DFT results

According to PET-OMat-S (machine-learned potential), monoclinic Ba2MgSn2 (C2/m) has a unit cell volume (Z = 4) of 719.0 Å³.

According to r2SCAN+rVV10, orthorhombic RhAl3 (Cmcm) has a unit cell volume (Z = 4) of 229.8 Å³ and a volume per atom of 14.36 Å³.

At the r²SCAN level, tetragonal Ni5Al6Si4 (I4/mmm) shows a unit cell volume of 420.9 Å³ and a number of atoms in the cell of 30.

At the r2SCAN+rVV10 level, orthorhombic HfTi2Ge (Cmcm) shows a unit cell volume (Z = 4) of 280.2 Å³.

At the r²SCAN level, Li4HgP2 (Pmn21) shows a unit cell volume of 218.3 Å³, a number of atoms in the cell of 14 and a volume per atom of 15.59 Å³.

At the HSE level, weberite-type Y3TaO7 (C2221) shows a unit cell volume (Z = 4) of 583.4 Å³.

At the DFT-LDA level, PbSrHfTiO6 (F-43m) shows a unit cell volume of 502.1 Å³ and a number of formula units Z of 4.

At the r2SCAN+rVV10 level, CsLiCd2Te3 (P2221) shows a unit cell volume (Z = 2) of 475.4 Å³.